* Ag2SnCl6 (R-3): PBEsol static dielectric constant ε0 6
* Sr3CaHf4O12 (Pm): r2SCAN static dielectric constant ε0 30
* BaSn2F6 (C2/c): r2SCAN static dielectric constant ε0 15
* InGaScAsS3 (Cm): r2SCAN+D3(BJ)-ATM (remark: doubtful) static dielectric constant ε0 11
* La2NiTiO6 (P21/c): r2SCAN+U and HSE06 static dielectric constant ε0 29
* Mg3BeS2Se2 (R3m): r2SCAN static dielectric constant ε0 9
* K2Li14Zr3O14 (Immm): r2SCAN static dielectric constant ε0 12
* Sr(OH)I (Pnma): r2SCAN static dielectric constant ε0 9
* BaCa8As6 (R-3): r2SCAN static dielectric constant ε0 15
* NaBaIrH6 (F-43m): r2SCAN static dielectric constant ε0 9
* Ga4AlBP6 (P3m1): PBEsol (remark: doubtful) static dielectric constant ε0 12
* CaSiF6 (Fm-3m), on the lattice of CaTiF6: LDA static dielectric constant ε0 6
* VBiO5 (C2/c), +0.75% biaxial strain in the (001) plane: r2SCAN static dielectric constant ε0 13
* ZnN6 (C2), +3% uniaxial strain along [100], other dimensions held: r2SCAN static dielectric constant ε0 5
* CdSc2O4 (Fd-3m): r2SCAN static dielectric constant ε0 15
* half-Heusler VCoSn (F-43m): r2SCAN static dielectric constant ε0 44